HSE06 gives BiAuCl6 (P-1) a calculated minimum direct energy gap of 2.77 eV, a calculated band-gap energy (incl. SOC) of 2.73 eV and a calculated spin-orbit-corrected direct band-gap energy of 2.75 eV. r²SCAN+rVV10 gives stannite-type Cu2ZnGeTe4 a minimum Cu–Te interatomic distance of 2.54 Å, a minimum Ge–Te interatomic distance of 2.63 Å and a minimum Zn–Te interatomic distance of 2.65 Å. r²SCAN+rVV10 gives C20H44Li2N4 (No. 2) a stiffness coefficient c11 of 17.2 GPa, a stiffness coefficient c12 of 8.7 GPa, a stiffness coefficient c13 of 8.2 GPa, a stiffness coefficient c22 of 23.4 GPa, a stiffness coefficient c23 of 6.0 GPa and a stiffness coefficient c33 of 17.3 GPa. PBEsol predicts that Sn7Ge6Si (No. 160) has an E_f of 0.06 eV/atom. r2SCAN gives Ba2RuOsO6 (R-3m) a DOS at EF of 0.25 per eV per atom. r²SCAN with HSE06 band edges gives crystalline MoRu on amorphous HfO2 with 7 O/nm² between them (remark: a learned potential made the glass; doubtful) a hole Schottky barrier of 3.119 eV. r²SCAN+rVV10 predicts that In4SnS7 (No. 7) has an electron effective mass mn* (density of states) of 0.44 m_e, an effective density of states at the conduction band edge at 300 K of 7.3e+18 cm^-3, an energy of the next conduction band above the lowest one of 0.34 eV, an effective mass of holes of 2.2 m_e, a m*_DOS,h of 2.1 m_e and a Nv at 300 K of 7.9e+19 cm^-3. r2SCAN gives BiZrO4 (No. 2) a modulus of rigidity of 43 GPa and a Young's modulus of 114 GPa. r²SCAN+rVV10 predicts that Bi2GeO5(100) [Cmc2_1]/Si3N4(10-10) [P31c] has a W_sep of 3.54 J/m^2, a shortest interatomic distance across the interface of 1.62 Å and a potential step due to the interface dipole of -1.35 eV. r2SCAN gives BaTiOF4 (Pbcm) a phonon free energy Fph(50 K) of 53 meV atom⁻¹, a phonon free energy Fph(100 K) of 50 meV atom⁻¹, a phonon free energy Fph(200 K) of 36 meV atom⁻¹, a phonon free energy Fph(298 K) of 14 meV atom⁻¹, a phonon free energy Fph(600 K) of -92 meV atom⁻¹ and a phonon free energy Fph(1000 K) of -290 meV atom⁻¹. r²SCAN+rVV10 gives Cu3O2Cl2 (No. 2) a minimum Cu–O interatomic distance of 1.91 Å and a minimum Cu–Cl interatomic distance of 2.33 Å. r2SCAN predicts that Na3H2At (I4/mmm) has a hole effective mass mh* in the (001) plane of 2.9 m_e and a c-axis hole effective mass of 0.52 m_e. r2SCAN gives Mn8Fe3N8 (No. 12) a largest sphere-integrated spin magnetisation of 3.26 μB. PBEsol gives NaAlSnO4 (No. 82) (remark: doubtful) a harmonic average of the effective mass of holes over crystal directions of 4.899 m_e. r2SCAN gives DyTiSi (No. 129) (spin-restricted) a calculated density of 6.46 g/cm^3 and a DOS at the Fermi level of 0.985 per eV per atom. r²SCAN with HSE06 band edges gives Fe replacing Hf (FeHf) in Bi6HfO8(PO4)2 (No. 5) (remark: further charges may be stable) a number of unpaired electrons in the 0 charge state of 4, a number of unpaired electrons in the -1 charge state of 5 and a number of unpaired electrons in the -2 charge state of 4.